GFN1-xTB (tight binding) gives a Rh dopant on a W site in 2H-tungsten(IV) selenide (1 in 8) a theoretical energy gap between occupied and unoccupied states of 0.000 eV.

DFT (r2SCAN) predicts that Hf6SiBi2 (space group P-62m) has an imaginary part of the interband dielectric function at 3 eV of 8.9 and an imaginary part of the interband dielectric function at 5 eV of 8.9.

DFT (r2SCAN) predicts that V5Si (space group Cmmm) has an unscreened free-electron (Drude) plasma energy of 3.73 eV, a minimum unscreened plasma energy over polarizations of 3.51 eV, a lowest-energy plasmon of 20.59 eV, an absorptance averaged over the solar spectrum in the opaque limit of 40 %, a daylight transmission at 10 nm thickness of 19 % and a bandwidth of hyperbolic dispersion of 0.00 eV.

r²SCAN+rVV10 predicts that Na4NpSb3Te8 (space group R-3m) has an energy above the convex hull of 7 meV/atom, an atomisation energy per atom of 3.09 eV/atom, a crystallographic density D_x of 5.65 g/cc and a heat of formation with spin-orbit effects included of -0.705 eV/atom.

r²SCAN + spin-orbit coupling gives Cu2CdGeTeSe3 (space group Cm) (remark: The undoped crystal's own electrons and holes change the coefficient by 10 μV/K or more up to 10¹⁸ per cm³ at 300 K, up to 10¹⁹ at 600 K and up to 10²⁰ at 900 K, and the second set's often at heavier doping and lower temperature too. Those values, of which some even have their sign reversed, hang on the gap, and on giving electrons and holes the same relaxation time. r2SCAN usually makes a gap too narrow. HSE06 gives these bands a gap of 0.72 eV) an undoped σ/τ along the least conducting axis at 300 K of 0.086 ×10¹⁸ per Ω m s, an undoped σ/τ along the least conducting axis at 600 K of 0.58 ×10¹⁸ per Ω m s and an undoped σ/τ along the least conducting axis at 900 K of 1.6 ×10¹⁸ per Ω m s.

DFT (r2SCAN) gives Y2V3Ni (space group C2) a net spin moment of 0.00 μB/atom.

DFT (r2SCAN) gives SrPd2O4 (space group I41/a) a magnetic ordering temperature in the mean-field approximation of 535 K, a Curie-Weiss temperature θ_CW of 535 K and a bandwidth of spin-wave excitations of 443 meV.

r²SCAN+rVV10 predicts that K4PbCl6 (space group R-3c) has a mean net atomic charge of K from Bader analysis of 0.87 e, a mean net atomic charge of Pb from Bader analysis of 1.25 e and a mean net atomic charge of Cl from Bader analysis of -0.79 e.

DFT (r2SCAN) predicts that BiScIn2O6 (space group R3) has an rms thermal displacement of Bi atoms parallel to c at 298 K of 0.081 Å, a root-mean-square displacement of bismuth perpendicular to the c axis at 298 K of 0.077 Å, an rms thermal displacement of Sc atoms parallel to c at 298 K of 0.078 Å, a root-mean-square displacement of scandium perpendicular to the c axis at 298 K of 0.070 Å, an rms thermal displacement of In atoms parallel to c at 298 K of 0.076 Å and a root-mean-square displacement of indium perpendicular to the c axis at 298 K of 0.068 Å.

DFT (r2SCAN) gives CaAg2V4O12 (space group P4/nbm) an average volume per atom of 14.0 A^3/atom.

DFT (r2SCAN) predicts that Ba2(HF)3(AsF6)(BF4)2F (space group P63/mmc) has a Ba 5p PDOS per atom integrated over occupied states of 6.0, a Ba 5p-band center vs. VBM (occupied states) of -8.24 eV, a B 2p PDOS per atom integrated over occupied states of 0.8, a B 2p-band center vs. VBM (occupied states) of -3.98 eV, an As 4s PDOS per atom integrated over occupied states of 0.6 and an As 4s-band center vs. VBM (occupied states) of -8.92 eV.

HSE06 + spin-orbit coupling gives electrons in InSiP3 (space group Pnma) a thermopower at 600 K for a doping level of 1e+18 cm⁻³ of -453 μV K⁻¹, a thermopower at 600 K for a doping level of 1e+19 cm⁻³ of -393 μV K⁻¹, a thermopower at 600 K for a doping level of 1e+20 cm⁻³ of -214 μV K⁻¹ and a thermopower at 600 K for a doping level of 1e+21 cm⁻³ of -76 μV K⁻¹.

r²SCAN+rVV10 predicts that platinum silicide (101) on top of magnesium tungstate (010) (remark: this method failed a lab check: work of separation) has an interfacial work of separation of 0.67 J/m^2.

DFT (r2SCAN) gives a-Zr–Mo–Ni (51 at.% Zr, 35 at.% Mo and 14 at.% Ni) (remark: a learned potential made the glass) a dens. of 7.835 g/cc, a mean coordination of 12.553, an average bond distance of 3.006 Å and an energy of formation from the elements of 0.051 eV/atom.

the study of a defect in DD-RSH-CAM (with r²SCAN+rVV10's lattice and size correction) gives interstitial S in ordered Hg0.25Zn0.75Te (space group Pmn21) a DD-RSH-CAM donor ionization energy of 1.94 eV, an acceptor charge transition level (CTL) of the defect above E_V in DD-RSH-CAM of 1.73 eV and a min(E_T − E_V, E_C − E_T) for the deepest defect level in DD-RSH-CAM of 0.36 eV.

r²SCAN + spin-orbit coupling predicts that Ti3Mn2Fe (space group P4/mmm) has a magneto-crystalline anisotropy energy density K_MCA of 0.039 MJ/m³, a κ (magnetic hardness) of 0.76, a theoretical (BH)_max of 17 kJ/m³ and a magnetic polarization J (spin only) of 0.29 T.

r²SCAN+U gives NbWO4 (space group Cmmm) an enthalpy of formation of -2.43 eV/atom.

PET-OMat-S (machine-learned potential) gives LaYNi4In2 (space group P-6m2) an enthalpy of formation of -0.39 eV/atom.

DFT (r2SCAN) predicts that La2CrNi3As4 (space group P-4m2) has an occupied Ni 3d band centre relative to E_F of -2.10 eV, an As 4s PDOS per atom integrated over occupied states of 1.6, an occupied As 4s band centre relative to E_F of -11.72 eV, an As 4p PDOS per atom integrated over occupied states of 3.7 and an occupied As 4p band centre relative to E_F of -4.03 eV.

r²SCAN+rVV10 predicts that Mg4Ru3OsB16 (space group Pm) has a crystallographic density D_x of 5.66 g/cc, an energy relative to competing phases of 46 meV/atom, an atomisation energy per atom of 5.90 eV/atom and a density of states at the Fermi level of 0.28 per eV per atom.

r²SCAN+rVV10 predicts that Na3LaPu2Se6 (space group C2/m) has an energy above the convex hull of 1 meV/atom, an atomisation energy per atom of 4.45 eV/atom, a crystallographic density D_x of 6.01 g/cc and a heat of formation with spin-orbit effects included of -1.832 eV/atom.

r²SCAN with HSE06 band edges gives a missing Se atom in Cu2CdGeSeS3 (space group Cm) (in the growth that favours it most) (remark: further charges may be stable) a defect formation energy at mid-gap of 1.43 eV.

r²SCAN with HSE06 band edges predicts that a TaNi2 contact to indium phosphide (001) (remark: this method failed its lab check) has a φ_Bn of 0.32 eV and a φ_Bp of 1.01 eV.

DFT (r2SCAN) predicts that Sr3Ag2Mg2P4 (space group P-3m1) (+1% biaxial strain in the (10-10) plane) has an average volume per atom of 23.7 A^3/atom.